Calculated properties

Ni₂Si (dinickel silicide) (space group No. 225) | MACE-MPA-0 (machine-learned potential) | volume of the conventional unit cell (Z = 4): 151.6 Å³ | volume per atom: 12.63 Å³
ThCr2Si2-type BaCo₂As₂ | r2SCAN | volume of the conventional unit cell: 197.7 Å³ | number of atoms in the cell: 10 | volume per atom: 19.77 Å³
MnCN₂ (manganese carbodiimide) (space group No. 187) | AM05 | volume of the conventional unit cell: 88.73 Å³ | number of atoms in the cell: 8 | volume per atom: 11.09 Å³
BeAg₂GeSe₄ (space group No. 5) | MACE-MPA-0 (machine-learned potential) | volume of the conventional unit cell (Z = 2): 376.9 Å³